Calculated properties

DFT-PBEsol run on tetragonal Nb3P (I-4) finished: resistivity at 300 K of a square wire 8 nm wide = 252.9 μΩ cm